Calculations on the yttrium beryllium phosphide YBe3P3 (R-3) with r²SCAN yield a unit cell volume (hexagonal axes, 42 atoms) of 683.8 Å³.

Calculations on rutile ZnF2 with PBEsol yield a unit cell volume of 69.63 Å³ and a number of formula units Z of 2.

With PET-MAD-S 1.6 (machine-learned potential), we obtain for the cesium rubidium aluminum sulfide CsRbAl2S4 (C2) a unit cell volume of 480.6 Å³ and a number of formula units Z of 2.

With rev-vdW-DF2, we obtain for FePC (R-3m) a unit cell volume (hexagonal axes, 18 atoms) of 219.4 Å³.

With r2SCAN+D4, we obtain for Hf2N3H2 (C2/m) a unit cell volume of 137.2 Å³ and a number of formula units Z of 2.

With r2SCAN+rVV10, we obtain for the francium lanthanum telluride FrLaTe4 (P4/nbm) a unit cell volume (Z = 2) of 479.5 Å³ and a volume per atom of 39.96 Å³.

With r²SCAN, we obtain for SrCu intermetallic (P6_3/mmc) a unit cell volume of 249.6 Å³ and a number of atoms in the cell of 8.

Calculations on the vanadium iridium nickel silicide V3IrNi3Si5 (R3m) with MACE-MPA-0 (machine-learned potential) yield a unit cell volume (hexagonal axes) of 510.3 Å³ and a number of formula units Z of 3.

Calculations on PtIn4 intermetallic (Pm-3m) with PET-OMat-S (machine-learned potential) yield a unit cell volume of 143.7 Å³ and a number of formula units Z of 1.

With PBE, we obtain for Mn3Sn intermetallic (P6_3/mmc) a unit cell volume of 110.9 Å³ and a number of atoms in the cell of 8.

With r²SCAN, we obtain for LaCuAl4 (Cmcm) a unit cell volume of 449.5 Å³ and a number of formula units Z of 4.

With r²SCAN, we obtain for Ga4AsSb3 (Pmm2) a unit cell volume of 217.8 Å³ and a number of formula units Z of 1.

With EAM (force field), we obtain for Fe2PtPd intermetallic (Pmmm) a unit cell volume (4 atoms) of 52.02 Å³.

With LDA, we obtain for defect pyrochlore TaAgO3 a unit cell volume of 1090 Å³ and a number of formula units Z of 16.

Calculations on TiSnS4 (P-3m1) with PBE+D3(BJ) yield a unit cell volume of 122.6 Å³ and a number of atoms in the cell of 6.

With PET-MAD-S 1.6 (machine-learned potential), we obtain for YSc3GeBiTe2 (Pm) a unit cell volume of 208.8 Å³, a number of atoms in the cell of 8 and a volume per atom of 26.10 Å³.

Calculations on Fe6PtNi intermetallic (Fm-3m) with EAM (force field) yield a unit cell volume (32 atoms) of 373.0 Å³.

With HSE06, we obtain for ordered Cd0.25Mg0.75O (P-4m2) a unit cell volume of 102.9 Å³ and a number of atoms in the cell of 8.

Calculations on ordered GeHf0.5Zr0.5O3 (P4/mmm) with SevenNet-0 (machine-learned potential) yield a unit cell volume of 139.2 Å³ and a number of atoms in the cell of 10.

With r²SCAN, we obtain for the ruthenium nickel germanide RuNiGe4 (R-3m) a unit cell volume (hexagonal axes) of 288.8 Å³, a number of atoms in the cell of 18 and a volume per atom of 16.04 Å³.

With HSEsol, we obtain for RuCu2Al intermetallic (F-43m) a unit cell volume of 197.0 Å³ and a number of atoms in the cell of 16.

Calculations on In4P3N (P-43m) with PBE yield a unit cell volume of 188.1 Å³, a number of formula units Z of 1 and a volume per atom of 23.51 Å³.

Calculations on body-centered tetragonal NbO2 (I4_1/a) with MACE-MPA-0 (machine-learned potential) yield a unit cell volume of 1175 Å³, a number of formula units Z of 32 and a volume per atom of 12.23 Å³.

With MACE-MPA-0 (machine-learned potential), we obtain for Ga2PSb (R3m) a unit cell volume (hexagonal axes) of 303.2 Å³, a number of formula units Z of 3 and a volume per atom of 25.27 Å³.